compound & space group & method & plasma frequency [eV] & r.m.s. Fermi speed [×10⁵ m/s] & ρ$_{0λ}$ product [×10⁻¹⁶ Ω m²] & plasma frequency along the direction where it is lowest [eV] & maximum plasma energy ħω_p [eV] & ρ$_{0λ}$ along the best axis [×10⁻¹⁶ Ω m²] \\
\hline
monoclinic Y$_5$BiTe$_5$ & No. 12 & r2SCAN+rVV10 & 3.32 & 6.44 & 29.7 & 2.94 & 3.62 & 25.8 \\